Calculated properties

r²SCAN with HSE06 band edges gives an I<sub>Se</sub> center in PtGeSe in #29 (remark: further charges may be stable) a transition level above valence band (+1/0) of 0.85 eV and a transition level below conduction band (+1/0) of 0.01 eV.

vdW-DF-C09 predicts that the (1 0 0) surface of HfNi<sub>8</sub> in #139 (7.6 Å slab) has a density of states within about 0.2 eV of the Fermi level of 1.658 states/eV per atom, a spin polarisation near the Fermi level of -60.04 % and a largest spin moment on one atom of 0.617 μB.

r2SCAN meta-GGA predicts that CrIr3 in Pm-3m has a magnetic moment of 0.33 μB per atom.

r2SCAN meta-GGA predicts that NbRu<sub>5</sub>Si<sub>4</sub> in #123 has a bulk modulus of 270 GPa.

r2SCAN meta-GGA gives Sc<sub>3</sub>NbCo<sub>8</sub> in #160 a plasma frequency of 2.69 eV, a rms Fermi velocity of 1.97 ×10⁵ m/s, a resistivity times mean free path of 15.3 ×10⁻¹⁶ Ω m², a lowest plasma frequency of 2.44 eV, a highest plasma frequency of 2.81 eV and a resistivity times mean free path along best axis of 14.3 ×10⁻¹⁶ Ω m².

r2SCAN meta-GGA predicts that La<sub>3</sub>YN<sub>4</sub> in #221 has an energy above hull of 74 meV/atom, a cohesive energy of 5.95 eV/atom and a density of 6.57 g/cm³.

r2SCAN meta-GGA predicts that ordered LaIn<sub>0.5</sub>Ga<sub>1.5</sub> in #69 has an electrons per atom (filled shells, In 5p) of 2.1, a band centre from the Fermi level (filled shells, In 5p) of -2.16 eV, an electrons per atom (filled shells, Ga 4s) of 1.0, a band centre from the Fermi level (filled shells, Ga 4s) of -6.68 eV, an electrons per atom (filled shells, Ga 4p) of 2.2 and a band centre from the Fermi level (filled shells, Ga 4p) of -2.26 eV.

r²SCAN + spin-orbit coupling gives positive charge carriers (holes) in Cu<sub>2</sub>HgGeSeS<sub>3</sub> in #8 (remark: The undoped crystal's own electrons and holes change the coefficient by 10 μV/K or more up to 10¹⁸ per cm³ at 300 K, up to 10¹⁹ at 600 K and up to 10²⁰ at 900 K, and the second set's often at heavier doping and lower temperature too. Those values, of which some even have their sign reversed, hang on the gap, and on giving electrons and holes the same relaxation time. r2SCAN usually makes a gap too narrow. HSE06 gives these bands a gap of 0.95 eV) a Seebeck coefficient at 900 K (doping 1e+18 per cm³) of -88 μV/K, a Seebeck coefficient at 900 K (doping 1e+19 per cm³) of -6 μV/K, a Seebeck coefficient at 900 K (doping 1e+20 per cm³) of 308 μV/K and a Seebeck coefficient at 900 K (doping 1e+21 per cm³) of 174 μV/K.

r2SCAN meta-GGA predicts that a neutral Va<sub>Ru</sub> center (site 1 of 2) in Ca<sub>2</sub>Ru<sub>2</sub>O<sub>7</sub> in #74 (supercell size: 44 atoms, reference: pure elements) (remark: doubtful) has a formation energy of 8.69 eV.

r2SCAN meta-GGA gives La<sub>5</sub>AuIn<sub>4</sub> in #123 a states at the Fermi level per eV per atom of its element (La 5d) of 0.95, a states at the Fermi level per eV per atom of its element (La 4f) of 0.095, a states at the Fermi level per eV per atom of its element (Au 5d) of 0.13, a states at the Fermi level per eV per atom of its element (In 5s) of 0.034 and a states at the Fermi level per eV per atom of its element (In 5p) of 0.35.

DFT (PBEsol) predicts that B2 IrAl in Pm-3m (remark: doubtful: the average over energy may be far from the value at the Fermi level itself, and can even change the other way) has a density of states within about 0.4 eV of the Fermi level of 0.371 states/eV per atom.

HSE06 hybrid DFT predicts that tin substituted for germanium or silicon at the interface of Ge grown on Si(110) (1.59×10¹⁴ cm⁻²) has a segregation energy (from the interior of Si) of 0.00 eV, a segregation energy (from the interior of Ge) of -0.03 eV, a partition energy (inside Ge less inside Si) of 0.03 eV and a shift of the band offsets (Ge less Si) of -0.01 eV.